Calculated properties

Crystal  Symmetry  System  Functional  Remark  Result  expt.
KRb5Au2Br4  C2/m  -  PET-MAD-S 1.6 (machine-learned potential)  -  V/N 40.9 Å3/atom  -
RuAuTe<sub>4</sub>  P2/m  -  r²SCAN+rVV10  -  formation enthalpy -0.17 eV atom⁻¹  -
Mg<sub>4</sub>Li<sub>2</sub>Si<sub>2</sub>Te  P-3m1  -  HSE06+D3  -  V/N 20.4 Å3/atom  -
wurtzite BeO  P63mc  Li on Be's site next to a vacancy of O  DFT-HSE06  Li_Be–v_O(-3) is lower with its parts further apart  metastable triple acceptor level (-2/-3) above E<sub>v</sub> 8.85 eV; metastable triple acceptor level (-2/-3) below E<sub>c</sub> 0.73 eV  -
RuCaO<sub>4</sub>  Pbcn  (010) surface plane  RPA, on RPBE's structures  -  adsorption energy ΔE<sub>ads</sub> of H at the random-phase approximation (RPA) level -0.92 eV  -
α-Mo<sub>3</sub>Bi<sub>2</sub>O<sub>12</sub>  -  -  DFT-PBE  it relaxed far from the starting structure  static ε<sub>r</sub> 39.2  static permittivity 19 (ceramic, at microwave frequency)
Ba2Pd4Sb3P  P-4m2  -  DFT-r2SCAN  -  DOS(E<sub>F</sub>) (with SOC) 0.54 per eV per atom  -
KAc2UO6  Pnnm  -  r²SCAN+U  -  convex hull distance ΔE<sub>hull</sub> 54 meV/atom; density 7.26 g/cm^3  -
AgCaF<sub>4</sub>  I4/mcm  -  DFT-r2SCAN  -  B/G 2.30; longitudinal sound velocity 5.31 km s⁻¹; transverse acoustic velocity 2.79 km s⁻¹; average sound velocity 3.12 km s⁻¹; Debye temperature (Θ<sub>D</sub>) 388 K; κ<sub>ph</sub>,min 1.1 W m⁻¹ K⁻¹  -
SrPbTe2  P4/mmm  -  r²SCAN+rVV10  -  electron DOS mass m<sub>de</sub> 0.36 m_0; effective density of states at the conduction band edge at 300 K 5.5e+18 cm⁻³; energy distance from the lowest conduction band to the next 0.07 eV; hole effective mass m<sub>p</sub>* 0.25 m_0; m<sub>dh</sub>* 0.72 m_0; effective valence band density of states (300 K) 1.5e+19 cm⁻³  -
Be<sub>3</sub>IrMn<sub>2</sub>  P6<sub>3</sub>/mmc  -  DFT-r2SCAN  -  formation enthalpy -0.38 eV atom⁻¹  -
PaNd<sub>2</sub>Cs<sub>2</sub>S<sub>6</sub>  C2/m  -  r²SCAN+rVV10 shifted to the HSE06 gap  -  long-wavelength limit of the optical refractive index n<sub>∞</sub> 2.11; ε<sub>inf</sub> 4.46; RI at 589 nm 2.32; Δn (long-wavelength limit) 0.169; Δn(589 nm) 0.545; photon energy at which the direct absorption coefficient reaches 1 μm⁻¹ 1.90 eV  -
HfZnSr<sub>2</sub>S<sub>5</sub>  Cmc2<sub>1</sub>  valence-band holes  r²SCAN + spin-orbit coupling  -  highest power factor normalised by the relaxation time at 300 K 7.4 ×10¹⁰ W/(m K² s); highest power factor normalised by the relaxation time at 900 K 22 ×10¹⁰ W/(m K² s)  -
tetragonal TiBaO<sub>3</sub>  P4mm  substitutional C on the O site (CO), Wyckoff site 2c, atomic coordinates 0.5, 0, 0.52  r²SCAN with HSE06 band edges  By its imaginary polar vibration the perfect crystal would distort at 0 K, and these numbers are for the undistorted form  photoluminescence linewidth at 300 K for recombination of a valence-band hole with the defect in charge state -2 0.59 eV  -
Mn<sub>3</sub>Cu<sub>2</sub>O<sub>8</sub>  C2/m  -  DFT-HSE06  -  formation enthalpy -1.35 eV atom⁻¹  -
Sr2MgIr2  Immm  -  DFT-r2SCAN  -  V/N 24.0 Å3/atom  -
Rh<sub>2</sub>Ca<sub>3</sub>As<sub>3</sub>  Cmcm  -  DFT-r2SCAN  -  CIE L* 71; color coordinate a* 0.00; b* (CIELAB color) 13; CIELAB chroma C* 13  -
KNaPaTe3  P21/m  -  r²SCAN+rVV10  -  formation enthalpy -1.18 eV atom⁻¹  -
Ga<sub>2</sub>Cu<sub>2</sub>CaBa  P-3m1  -  DFT-r2SCAN  -  magnitude of e²qQ/h at the Ca site 0.473 MHz; highest Ca NQR frequency 0.101 MHz; EFG tensor eigenvalue V<sub>zz</sub> for Cu 3.77 ×10²¹ V/m²; quadrupole asymmetry parameter for copper 0.00; magnitude of e²qQ/h at the Cu site 20.1 MHz; highest Cu NQR frequency 10.0 MHz  -
GaAlB2As4  Cm  -  PET-MAD-S 1.6 (machine-learned potential)  -  minimum optical phonon frequency ω<sub>min</sub> at the Γ point (imaginary modes negative) 86.03 1/cm  -
Mg<sub>5</sub>BaP<sub>4</sub>  P-3m1  -  DFT-r2SCAN  -  minimum optical phonon frequency ω<sub>min</sub> at the Γ point (imaginary modes negative) 74.93 1/cm; ⟨ε<sub>∞</sub>⟩ 7.684; mean long-wavelength refractive index 2.772  -
Cu<sub>2</sub>MoZr<sub>5</sub>  I4/mmm  -  MACE-MPA-0 (machine-learned potential)  -  stiffness matrix element C44 29.26 GPa; VRH Poisson's ratio 0.368; longitudinal sound velocity v<sub>l</sub> (polycrystalline) 4.325 km s⁻¹; polycrystalline transverse sound velocity 1.974 km s⁻¹; Debye temperature from elastic constants 247.7 K  -
Im-3m Cs(110) on Pnma Ca2Ge(100)  -  -  r²SCAN+rVV10  -  shortest interatomic distance across the interface 4.04 angstrom; dipole-induced potential shift at the interface 0.250 eV  -
Ga<sub>2</sub>EuTe<sub>4</sub>  Cccm  151Eu nuclear gamma resonance (NGR) spectrum  r²SCAN+rVV10  -  δ<sub>IS</sub> (Eu, rel. to EuF<sub>3</sub>) -12.8 mm/s; Eu Mössbauer quadrupole coupling constant e²qQ 5.19 mm/s; EFG tensor eigenvalue V<sub>zz</sub> for Eu 4.13 ×10²¹ V/m²; quadrupole asymmetry parameter for europium 0.72  -